{"formula": "tetragonal KBF₄", "sg": "I4₁/a", "xc": "r²SCAN", "volumetric mass density [g/cc]": 2.61, "formation energy with respect to competing phases [meV per atom]": 11, "cohesion energy [eV/atom]": 5.00, "observed": "KBF4 (Pnma): density = 2.56 g/cm³"}
{"formula": "tetragonal Ag₂BaGaTe₄", "sg": "I4̄2m", "xc": "r²SCAN", "volumetric mass density [g/cc]": 6.07, "formation energy with respect to competing phases [meV per atom]": 41, "cohesion energy [eV/atom]": 3.15, "density of states at the Fermi level [per eV per atom]": 0.44}
{"formula": "Li2Ta3N5", "sg": "C2/m", "xc": "r²SCAN", "volumetric mass density [g/cc]": 10.50, "formation energy with respect to competing phases [meV per atom]": 20, "cohesion energy [eV/atom]": 6.39, "density of states at the Fermi level [per eV per atom]": 0.15}
{"formula": "tetragonal NaZrHO₂", "sg": "P4mm", "xc": "r2SCAN+rVV10", "volumetric mass density [g/cc]": 3.66, "formation energy with respect to competing phases [meV per atom]": 177, "cohesion energy [eV/atom]": 5.25}
{"formula": "tetragonal BaSr₂TiO₅", "sg": "P4/mmm", "xc": "r²SCAN", "volumetric mass density [g/cc]": 5.28, "formation energy with respect to competing phases [meV per atom]": 39, "cohesion energy [eV/atom]": 5.93}
{"formula": "monoclinic TlCa₂AsTe₄", "sg": "Cm", "xc": "r²SCAN", "volumetric mass density [g/cc]": 5.60, "cohesion energy [eV/atom]": 3.24}
{"formula": "orthorhombic Nb₃CuGa₂", "sg": "Cmcm", "case": "spin-unpolarized", "xc": "r²SCAN", "volumetric mass density [g/cc]": 8.35, "cohesion energy [eV/atom]": 4.98, "density of states at the Fermi level [per eV per atom]": 0.529}
{"formula": "nickeline (NiAs)", "sg": "P6₃/mmc", "xc": "GGA-PBE", "volumetric mass density [g/cc]": 7.64, "cohesion energy [eV/atom]": 4.14, "density of states at the Fermi level [per eV per atom]": 0.58, "observed": "density = 7.78 g/cm³ (nickeline, specific gravity)"}
{"formula": "h-ZrRuAs", "xc": "r2SCAN+rVV10", "volumetric mass density [g/cc]": 9.09, "formation energy with respect to competing phases [meV per atom]": 6, "cohesion energy [eV/atom]": 6.21, "density of states at the Fermi level [per eV per atom]": 0.78}
{"formula": "triclinic LaMn₃Cr₄O₁₂", "sg": "P1", "xc": "r2SCAN+U", "volumetric mass density [g/cc]": 5.70, "formation energy with respect to competing phases [meV per atom]": 76}
{"formula": "tetragonal BiCO₂I₃", "sg": "P4mm", "xc": "r2SCAN+D4", "volumetric mass density [g/cc]": 4.32, "formation energy with respect to competing phases [meV per atom]": 118}
{"formula": "monoclinic YMn₃O₆", "sg": "C2/m", "xc": "r²SCAN", "volumetric mass density [g/cc]": 5.05, "formation energy with respect to competing phases [meV per atom]": 63, "cohesion energy [eV/atom]": 5.60}
{"formula": "tetragonal ordered CaMo₀.₅W₀.₅O₄", "sg": "I4̄", "xc": "GGA-PBEsol", "volumetric mass density [g/cc]": 5.268, "mean distance to the closest neighbouring atom [Å]": 1.896, "lattice parameter along the a axis [Å]": 5.223, "unit cell dimension c [Å]": 11.28, "mean nearest-neighbour (NN) distance of molybdenum for a coordination number of 4 [Å]": 1.781, "mean nearest-neighbour (NN) distance of tungsten for a coordination number of 4 [Å]": 1.801}
{"formula": "tetragonal KFe₂P₄", "sg": "I4/mmm", "xc": "r²SCAN", "volumetric mass density [g/cc]": 3.84, "cohesion energy [eV/atom]": 3.72, "density of states at the Fermi level [per eV per atom]": 0.325}
{"formula": "cubic LuTaOs₂", "sg": "Fm3̄m", "xc": "r²SCAN", "volumetric mass density [g/cc]": 18.11, "cohesion energy [eV/atom]": 7.56, "density of states at the Fermi level [per eV per atom]": 0.11}
{"formula": "rhombohedral Li₄Co₃CrO₈", "sg": "R3̄m", "xc": "r2SCAN+U", "volumetric mass density [g/cc]": 4.85, "formation energy with respect to competing phases [meV per atom]": 33}
{"formula": "monoclinic NbVO₅", "sg": "Cc", "xc": "r²SCAN", "volumetric mass density [g/cc]": 3.69, "formation energy with respect to competing phases [meV per atom]": 22, "cohesion energy [eV/atom]": 6.31}
{"formula": "Cs3CuO2", "sg": "P21/m", "xc": "r²SCAN", "volumetric mass density [g/cc]": 4.88, "formation energy with respect to competing phases [meV per atom]": 10, "cohesion energy [eV/atom]": 3.07}
{"formula": "tetragonal Mn₄CuZnAl₂", "sg": "P4/mmm", "xc": "r²SCAN", "volumetric mass density [g/cc]": 5.97, "formation energy with respect to competing phases [meV per atom]": 64, "cohesion energy [eV/atom]": 3.33, "density of states at the Fermi level [per eV per atom]": 0.47}
{"formula": "hexagonal CsBi₂", "sg": "P6₃/mmc", "xc": "GGA-PBE", "volumetric mass density [g/cc]": 7.56, "cohesion energy [eV/atom]": 2.21, "density of states at the Fermi level [per eV per atom]": 0.61}
{"formula": "WMoSe4", "sg": "P-6m2", "xc": "r²SCAN", "volumetric mass density [g/cc]": 6.87, "formation energy with respect to competing phases [meV per atom]": 12, "cohesion energy [eV/atom]": 4.62}
{"formula": "TiBrClF", "sg": "P42mc", "xc": "r2SCAN+rVV10", "volumetric mass density [g/cc]": 3.48, "cohesion energy [eV/atom]": 4.53}
{"formula": "cubic Cs₂TlBiCl₆", "sg": "Fm3̄m", "xc": "r2SCAN+rVV10", "volumetric mass density [g/cc]": 4.09, "formation energy with respect to competing phases [meV per atom]": 34, "cohesion energy [eV/atom]": 3.14}
{"formula": "tetragonal SrRh₂Ge₂", "sg": "I4/mmm", "xc": "r²SCAN", "volumetric mass density [g/cc]": 7.64, "formation energy with respect to competing phases [meV per atom]": -111, "cohesion energy [eV/atom]": 4.93, "density of states at the Fermi level [per eV per atom]": 0.27}
{"formula": "trigonal BaMoO₃Br₂", "sg": "P3m1", "xc": "r2SCAN+rVV10", "volumetric mass density [g/cc]": 3.76, "formation energy with respect to competing phases [meV per atom]": 169, "cohesion energy [eV/atom]": 4.94}
{"formula": "tetragonal Hf₃VGeBi", "sg": "P4/nmm", "xc": "r2SCAN+rVV10", "volumetric mass density [g/cc]": 11.55, "formation energy with respect to competing phases [meV per atom]": 133, "cohesion energy [eV/atom]": 5.64, "density of states at the Fermi level [per eV per atom]": 0.81}
{"formula": "rhombohedral Rb₃Cr₄F₁₂", "sg": "R3̄", "xc": "r2SCAN+U", "volumetric mass density [g/cc]": 4.06}
{"formula": "rhombohedral Zr₂CoAl₃", "sg": "R3̄m", "xc": "r²SCAN", "volumetric mass density [g/cc]": 5.34, "formation energy with respect to competing phases [meV per atom]": 15, "cohesion energy [eV/atom]": 5.03, "density of states at the Fermi level [per eV per atom]": 0.54}
{"formula": "monoclinic Tl₂Hg₅Te₆", "sg": "C2/c", "xc": "r²SCAN", "volumetric mass density [g/cc]": 7.12, "formation energy with respect to competing phases [meV per atom]": 70, "cohesion energy [eV/atom]": 1.72}
{"formula": "tetragonal KTlCl₄", "sg": "I4₁/a", "xc": "r2SCAN+rVV10", "volumetric mass density [g/cc]": 3.62, "formation energy with respect to competing phases [meV per atom]": -4, "cohesion energy [eV/atom]": 2.84}
{"formula": "monoclinic CrTiO(PO₄)", "sg": "C2/c", "xc": "r²SCAN", "volumetric mass density [g/cc]": 3.86, "formation energy with respect to competing phases [meV per atom]": 114, "cohesion energy [eV/atom]": 5.76}
{"formula": "ZnFe2(AsO4)2(OH)2", "sg": "P21/c", "xc": "r2SCAN+U", "volumetric mass density [g/cc]": 4.32, "formation energy with respect to competing phases [meV per atom]": -15}